Within r²SCAN+U, distorted infinite-layer CaFeO₂ is found to have an a-axis CTE at 300 K of 8.9 ppm/°C, a b-axis CTE at 300 K of 8.9 ppm/°C and a linear thermal expansion coefficient along the c axis at 300 K of 7.5 ppm/°C.
NbV₂Ru₃ (space group #51) was studied in r²SCAN, where its plasma frequency ωp equals 2.60 eV, its √⟨v_F²⟩ equals 3.09 ×10⁵ m/s, its product of resistivity and mean free path equals 25.6 ×10⁻¹⁶ Ω m², its lowest Drude plasma frequency equals 1.59 eV, its maximum plasma energy ħω_p equals 3.47 eV and its product of resistivity and electron mean free path along the most favourable axis equals 15.7 ×10⁻¹⁶ Ω m².
Within mBEEF, MnN (space group #139) is found to have a net magnetic moment μ of 0.00 μ_B/atom.
PtIn2Bi2Se2 (space group C2/m) was studied in r²SCAN+rVV10, where its C46 equals -5.6 GPa.
Electrons in Al2SnS4 (space group Cccm) was studied in r²SCAN with spin–orbit coupling, where its maximum S²σ/τ at 300 K equals 5.5 ×10¹⁰ W/(m K² s), its maximum S²σ/τ at 600 K equals 17 ×10¹⁰ W/(m K² s) and its maximum S²σ/τ at 900 K equals 29 ×10¹⁰ W/(m K² s).
Electrons in Li2ZrTeO6 (space group R3) was studied in HSE06 with spin–orbit coupling, where its maximum S²σ/τ at 300 K equals 11 ×10¹⁰ W/(m K² s), its maximum S²σ/τ at 600 K equals 31 ×10¹⁰ W/(m K² s) and its maximum S²σ/τ at 900 K equals 53 ×10¹⁰ W/(m K² s).
Within r²SCAN, Sr12InGa6 (space group Im-3) is found to have a first-neighbor distance r(Ga–Ga) of 2.49 Å, a first-neighbor distance r(Sr–Ga) of 3.23 Å and a first-neighbor distance r(Sr–In) of 3.92 Å.
C7H5Cl2O2Re (space group P21/m) was studied in r²SCAN+rVV10, where its first-neighbor distance r(H–C) equals 1.08 Å, its first-neighbor distance r(C–O) equals 1.15 Å, its first-neighbor distance r(Re–C) equals 1.91 Å and its first-neighbor distance r(Re–Cl) equals 2.45 Å.
MgSnN₂(100) surface (space group #33) (5.9 Å thick layer) was studied in HISS, where its surface electron affinity equals 3.85 eV.
Within r²SCAN0, RuO2 (space group Pa-3) (remark: in its own antiferromagnetic order) is found to have a net magnetic moment μ of 0.00 μ_B/atom.
Ti₂AlN (space group #194) was studied in PBEsol, where its atomic volume equals 12.9 Å3/atom.
silicon potassium germanium oxide glass (K/(Si+K+Ge) = 0.3, Ge/(Si+K+Ge) = 0.2) was studied in r²SCAN+rVV10 (remark: a learned potential made the glass; the cells have voids), where its harmonic phonon specific heat at 100 K equals 0.301 J/g·K, its harmonic phonon specific heat at 150 K equals 0.423 J/g·K, its harmonic phonon specific heat at 200 K equals 0.517 J/g·K, its harmonic phonon specific heat at 250 K equals 0.594 J/g·K, its harmonic phonon specific heat at 300 K equals 0.657 J/g·K and its harmonic phonon specific heat at 400 K equals 0.750 J/g·K.
Mg substituting for Al (site 1 of 3) in Ga3Al3P5Sb (space group Cm) (1 in 9) was studied in r²SCAN, where its unit cell dimension a equals 17.41 Å, its lattice constant b equals 3.896 Å, its length of lattice vector c equals 7.930 Å, its avg. dopant–NN distance (4 neighbors) equals 2.490 Å and its relative change in mean atomic volume equals 0.648 %.
Cd2B2O5 (space group P-1) (at 300 K) was studied in r²SCAN, where its lattice thermal conductivity (κl) along [100] equals 2.9 W/mK, its b-axis lattice thermal conductivity equals 2.3 W/mK and its κL,c equals 2.2 W/mK.
Within r²SCAN, WNi4Cu (space group C2/m) is found to have a first-neighbor distance r(Ni–Ni) of 2.51 Å, a first-neighbor distance r(Ni–Cu) of 2.52 Å and a first-neighbor distance r(W–Ni) of 2.52 Å.
Ba2YNbO6 (space group Fm-3m) was studied in r²SCAN (remark: has imaginary modes), where its frequency of the most unstable phonon mode equals -79 cm-1 and its frequency of the highest phonon mode equals 808 cm-1.
An interstitial H atom in AgInGeTe₄ (space group #82) (at the chemical potential limit most favorable to the defect) was studied in r²SCAN+rVV10 with HSE06 band edges, where its energy of defect formation with the Fermi level at the gap centre equals 1.66 eV.
Within r²SCAN, C14 Laves phase ThTc₂ is found to have an unscreened Drude plasma frequency ħω_p of 3.76 eV, a lowest bare plasma energy over all polarisations of 2.56 eV, an energy of the lowest plasmon mode of 11.70 eV, a localised surface plasmon Q factor (−ε1/ε2) for 633 nm light of 0.15, a solar absorptivity of the opaque material of 33 % and a VLT (10 nm film) of 11 %.
Ag₇Ni₂ (space group #139) (starting from the I4/mmm structure) was studied in PBEsol, where its density of states N(E) averaged over approximately EF ± 0.2 eV equals 0.568 states/eV per atom.
C₂₂H₂₄La₂O₁₆ (space group #2) was studied in HSE06, where its computed band gap equals 4.63 eV.
Within r²SCAN+U, Mn3VSb2(PO4)6 (space group R3) is found to have a V-projected spin moment magnitude from a calculation with spin-orbit coupling of 0.83 Bohr magnetons and a spin contribution to the total magnetic moment with SOC of 2.00 μB per formula unit.
Within r²SCAN, NiAs-type FeSb (space group P63/mmc) is found to have a shear modulus G of 50 GPa and an E of 122 GPa.
Within r²SCANh, HgTeO₃ (space group #2) is found to have a clamped-ion dielectric permittivity ε(∞) of 4.46, a lowest optical phonon frequency at Γ of 39 cm-1 and a top of the phonon spectrum at Γ with the LO–TO correction applied of 760 cm-1.
Within GW (G0W0 from HSE06), Hg2Cd2ZnSe5 (space group I-4m2) is found to have a computed smallest direct gap of 1.06 eV, a quasiparticle renormalization factor Z at the VBM of 0.75, a quasiparticle weight at the conduction band minimum of 0.78, a computed E_gap with SO coupling of 0.97 eV and a computed direct gap Eg,dir with spin-orbit coupling included of 0.97 eV.